First-principles data

Formula & Symmetry & Method & Result \\
\hline
orthorhombic TaNi$_5$ & Cmmm, orthorhombic & r²SCAN+rVV10 & conventional cell volume (12 atoms) 136.3 Å³ \\
tetragonal Mn$_3$Pd$_4$Sn & I4/mmm, tetragonal & r2SCAN meta-GGA & conventional cell volume (16 atoms) 251.0 Å³ \\
ZrTa2C3 & P-3m1 & PET-MAD-S 1.6 (machine-learned potential) & volume of the unit cell 70.33 Å³; number of formula units Z 1 \\
rhombohedral PbSnSe$_2$Te & R3m, rhombohedral & r²SCAN+rVV10 & cell volume (hexagonal axes) 437.8 Å³; number of atoms in the cell 15 \\
cubic nitrogen trifluoride & Fd$\bar{3}$, cubic & r²SCAN+rVV10 & unit cell volume (Z = 32) 2071 Å³; volume per atom 16.18 Å³ \\
orthorhombic ruthenium arsenide & Pnma, orthorhombic & SevenNet-l3i5 (machine-learned potential) & cell volume (8 atoms) 124.2 Å³ \\
monoclinic La$_3$Tl$_3$S$_3$Te$_2$Se & Cm, monoclinic & HSE06 hybrid DFT & cell volume (Z = 2) 793.2 Å³ \\
cubic Mg$_3$GeN & Pm$\bar{3}$m, cubic & PET-OMat-S (machine-learned potential) & cell volume V 78.06 Å³; number of atoms in the cell 5 \\
monoclinic Pt$_4$SiGe$_3$ & Pm, monoclinic & optB88-vdW & volume of the unit cell 135.3 Å³; number of formula units Z 1 \\
hexagonal ScAl$_2$B$_6$ & P6/mmm, hexagonal & DFT (PBEsol) & unit cell volume 79.56 Å³; number of atoms in the cell 9 \\
triclinic Sr$_2$S$_3$ & P$\bar{1}$, triclinic & r2SCAN meta-GGA & unit cell volume 131.3 Å³; number of atoms in the cell 5; volume per atom 26.25 Å³ \\
Nb4BPS2 & P-3m1 & DFT (PBE) & cell volume (8 atoms) 120.4 Å³ \\
trigonal Ta$_2$CH & P3m1, trigonal & r2SCAN meta-GGA & conventional cell volume 43.56 Å³; number of atoms in the cell 4; volume per atom 10.89 Å³ \\
orthorhombic CoWP & Pnma, orthorhombic & PET-MAD-S 1.6 (machine-learned potential) & unit-cell volume (12 atoms) 144.4 Å³ \\
orthorhombic MgGe$_2$SnSe$_4$ & Cmmm, orthorhombic & PET-OMat-S (machine-learned potential) & unit cell volume (Z = 2) 380.1 Å³ \\
Si3As4 & P63/m & PET-OMat-S (machine-learned potential) & volume of the conventional unit cell (14 atoms) 357.3 Å³ \\
hexagonal tungsten phosphide & P$\bar{6}$m2, hexagonal & DFT (PBE) & conventional cell volume (2 atoms) 29.19 Å³; volume per atom 14.60 Å³ \\
rutile tin dioxide & P4$_2$/mnm, tetragonal & r²SCAN0 & unit-cell volume 70.67 Å³; number of atoms in the cell 6 \\
monoclinic FeTa$_2$S$_6$ & C2/m, monoclinic & r²SCAN+rVV10 & unit cell volume 346.1 Å³; number of formula units Z 2 \\
monoclinic LaAuZnP$_2$ & Cm, monoclinic & r2SCAN meta-GGA & unit cell volume 207.4 Å³; number of atoms in the cell 10 \\
CaLuHfO3N & Pnma & PBE0 & conventional cell volume 364.6 Å³; number of atoms in the cell 28 \\
trigonal TaWS$_3$Se & P3m1, trigonal & HSE06+D3(BJ) & volume of the conventional unit cell 108.3 Å³; number of atoms in the cell 6 \\
tetragonal Sc$_6$AlGaO & I$\bar{4}$m2, tetragonal & DFT (PBEsol) & unit cell volume 329.6 Å³; number of atoms in the cell 18 \\
triclinic Co$_8$Se$_3$S$_{13}$ & P1, triclinic & r2SCAN meta-GGA & conventional cell volume 351.1 Å³; number of formula units Z 1 \\